TaMo₇ [C2/m] by DFT (r2SCAN) => cell volume (16 atoms) 254.2 Å³
CoPtSi₄ [P4/mmm] by r²SCAN-L => unit cell volume (6 atoms) 85.63 Å³
CuGeAsTe [Pca2₁] by hybrid DFT (HSE06) => unit cell volume 391.4 Å³, number of formula units Z 4, volume per atom 24.46 Å³
PbThO₄ [I4₁/a] by hybrid DFT (HSE06) => volume of the unit cell (24 atoms) 344.4 Å³, volume per atom 14.35 Å³